We ran r2SCAN on monoclinic K2LuAlO4 (#10) and found that its lowest zone-centre optic mode frequency (negative when imaginary) is 75.48 cm^-1, its orientationally averaged electronic relative permittivity εr,∞ is 3.306 and its isotropically averaged refractive index n(λ → ∞) is 1.818.
When orthorhombic Sc4PtAu3 (#47) is calculated with r2SCAN, the elastic shear modulus is 42.0 GPa, the Young's modulus is 113 GPa, the lateral contraction ratio ν is 0.35, the density is 10.6 g/cc, the modulus of hydrostatic compression is 124 GPa and the universal anisotropy index (5G_V/GR + KV/KR − 6) is 0.46.
We ran r2SCAN on NbNi2Zn (P4/mmm) and found that its 11 component of the elastic stiffness tensor in Voigt notation is 267 GPa, its 12 component of the elastic stiffness tensor in Voigt notation is 137 GPa, its 13 component of the elastic stiffness tensor in Voigt notation is 160 GPa, its 33 component of the elastic stiffness tensor in Voigt notation is 234 GPa, its 44 component of the elastic stiffness tensor in Voigt notation is 122 GPa and its 66 component of the elastic stiffness tensor in Voigt notation is 59.0 GPa.
We ran r2SCAN on rhombohedral ZrNiAl2 (#166) and found that its atomic volume is 16 Å³/atom.
We ran r2SCAN on orthorhombic SrCaMnS3 (#62) and found that its E_form is -2.0 eV per atom.
We ran r²SCAN+rVV10 on triclinic C15H8O7S (#2) and found that its electron density-of-states effective mass is 2.8 mₑ, its conduction-band effective DOS at room temperature is 1.2e+20 cm^-3, its energy difference between the first and second conduction bands is 0.41 eV, its effective mass (holes) is 14 mₑ, its density-of-states mass md* for holes is 12 mₑ and its valence band effective density of states Nv at room temperature is 1e+21 cm^-3.
We ran HSE06 on hexagonal Ba6Sn2Ge (#189) and found that its calculated bandgap is 0.0 eV.
We ran r²SCAN+rVV10 on P63/mmc Pr(0001) on I4/mmm Ca4Bi2O(001) and found that its shortest interatomic distance across the interface is 3.53 Å and its interfacial dipole is 0.81 eV.
We ran r²SCAN + spin-orbit coupling on CB electrons in monoclinic RhSbAs (#14) (remark: The undoped crystal's own electrons and holes change the coefficient by 10 μV/K or more up to 10¹⁹ per cm³ at 600 K and up to 10²⁰ at 900 K, and the second set's often at heavier doping and lower temperature too. Those values, of which some even have their sign reversed, hang on the gap, and on giving electrons and holes the same relaxation time. r2SCAN usually makes a gap too narrow. HSE06 gives these bands a gap of 0.59 eV) and found that its highest power factor normalised by the relaxation time at room temperature is 20 ×10¹⁰ W/(m K² s), its highest power factor normalised by the relaxation time at 600 K is 57 ×10¹⁰ W/(m K² s) and its highest power factor normalised by the relaxation time at 900 K is 89 ×10¹⁰ W/(m K² s).
When triclinic bismuth triazide (#2) is calculated with G0W0 from r²SCAN (with r²SCAN's spin-orbit coupling added), the calculated smallest direct gap from G0W0 with spin-orbit coupling is 3.39 eV and the calculated energy difference between the lowest direct and fundamental quasiparticle gaps (G₀W₀ including spin–orbit coupling) is 0.04 eV.
We ran AM05 on tetragonal TaHfSi2P2 (#99) and found that its E_form is -0.8 eV per atom.
We ran HSE06 on ZrSe3 (P21/m) and found that its calculated bandgap is 0.6 eV. In the lab, it shows an optical gap of 1.25 eV (ZrSe3 type).
We ran PET-OMat-S (machine-learned potential) on a tetragonal WSi(110) slab (#129) (11.2 Å thick layer) and found that its γ_surf is 2.3 J/m2.
We ran r2SCAN on monoclinic Y6N5 (#12) and found that its Drude plasma energy ħΩ_p is 2.95 eV, its root mean square (RMS) electron velocity on the Fermi surface is 5.41 ×10⁵ m/s, its ρλ is 31.3 ×10⁻¹⁶ Ω m², its min. plasma freq. is 2.79 eV, its maximum plasma frequency is 3.22 eV and its electrical resistivity times electron mean free path (ρ·λ) for transport along the best axis is 26.1 ×10⁻¹⁶ Ω m².
When the (100) surface of Hf2Zr2C3 (C2/m) (ending in HfZr over 2 C) is calculated with r2SCAN, the work function is 4.6 eV.
We ran rVV10 on LiReCl6 (C2/m) (remark: without LO-TO splitting) and found that its highest phonon wavenumber at q = 0 (without LO–TO splitting) is 359 cm^-1.
We ran r2SCAN on rhombohedral Rh10BP4 (#166) and found that its mean atoms-in-molecules (AIM) charge on Rh is -0.04 e, its mean atoms-in-molecules (AIM) charge on B is 0.08 e and its mean atoms-in-molecules (AIM) charge on P is 0.09 e.
When monoclinic Sr6PdP (#12) is calculated with r²SCAN+rVV10, the net spin moment is 0.1 Bohr magnetons per atom.
We ran r2SCAN on orthorhombic barium gallate (#36) and found that its atomic volume is 15 Å³/atom.
When orthorhombic HfBi (#59) is calculated with r²SCAN+rVV10, the 11 component of the elastic stiffness tensor in Voigt notation is 117 GPa, the 12 component of the elastic stiffness tensor in Voigt notation is 53.2 GPa, the 13 component of the elastic stiffness tensor in Voigt notation is 29.5 GPa, the 22 component of the elastic stiffness tensor in Voigt notation is 132 GPa, the 23 component of the elastic stiffness tensor in Voigt notation is 18.6 GPa and the 33 component of the elastic stiffness tensor in Voigt notation is 42.9 GPa.
We ran r2SCAN on rhombohedral Ti2AgAl3 (#166) and found that its density of states at the Fermi level is 0.40 per eV per atom.
When monoclinic CsBa2YBr8 (#10) is calculated with r²SCAN+rVV10, the mean atoms-in-molecules (AIM) charge on Cs is 0.84 e, the mean atoms-in-molecules (AIM) charge on Ba is 1.59 e, the mean atoms-in-molecules (AIM) charge on Y is 2.12 e and the mean atoms-in-molecules (AIM) charge on Br is -0.77 e.
When rhombohedral FeCo4Si2 (#166) is calculated with PET-OMat-S (machine-learned potential), the modulus of rigidity (Hill average) is 85.18 GPa, the E_Hill is 223.2 GPa, the single-crystal elastic constant C11 is 328.7 GPa, the single-crystal elastic constant C12 is 145.6 GPa, the single-crystal elastic constant C13 is 119.4 GPa and the single-crystal elastic constant C33 is 338.1 GPa.
When C16H10CrO6S (P21/m) is calculated with r²SCAN+rVV10 shifted to the HSE06 gap, the photon energy at which the direct absorption coefficient reaches 1 μm⁻¹ is 2.87 eV, the calculated onset–gap separation (E_onset − E_gap) is 0.06 eV, the photon energy at which the direct absorption coefficient reaches 10 μm⁻¹ is 2.91 eV, the optical absorption coefficient for vertical transitions at a wavelength of 589 nm is 0.00 per μm and the η_max of an ideal 0.5 μm thick solar cell (direct transitions only) is 5.5 %.
We ran r2SCAN on MgZr2Sn (P4/mmm) and found that its ratio of absorption cross-section to particle volume for a small sphere suspended in water at wavelengths of 400 to 700 nm is 16 μm²/μm³ and its ratio of absorption cross-section to particle volume for a small sphere suspended in water at wavelengths of 700 to 1350 nm is 7.9 μm²/μm³.
We ran r2SCAN on tetragonal MgRh4Ge6 (#121) and found that its optical reflectivity R at 450 nm is 46 %, its optical reflectivity R at 550 nm is 49 %, its optical reflectivity R at 633 nm is 45 % and its optical reflectivity R at 650 nm is 45 %.
We ran LDA on rhombohedral MgBi2ZrO6 (#148) and found that its lowest zone-centre optic mode frequency (negative when imaginary) is 100.0 cm^-1.
We ran r²SCAN-L on FeRuAl6 (Pmn21) (remark: doubtful: the gap is so narrow that the bands may be crossed or inverted) and found that its calculated bandgap is 0.1 eV.
We ran r²SCAN+U on a β-nickel pyrophosphate(110) slab and found that its γ_surf is 0.6 J/m2.
When rhombohedral CaS2C2O6Cl6 (#148) is calculated with HSE06+BSE, the lowest direct exciton binding energy is 2.255 eV, the optical gap (lowest bright exciton) is 5.473 eV and the BSE refractive index at 589 nm is 1.784.
We ran r2SCAN on tetragonal CsRbSr2Bi2 (#99) and found that its harmonic mean of the directional hole effective masses is 0.840 mₑ.
We ran r²SCAN+rVV10 with HSE06 band edges on the O vacancy (V(O)) in monoclinic BaSn2O2(OH)2 (#11) (4f site at (0.15, 0.5, 0.72)) (remark: further charges may be stable) and found that its trap level Et − Ev (+2/+1) is 0.56 eV, its trap depth Ec − Et (+2/+1) is 2.09 eV, its trap level Et − Ev (+1/0) is 1.14 eV and its trap depth Ec − Et (+1/0) is 1.51 eV.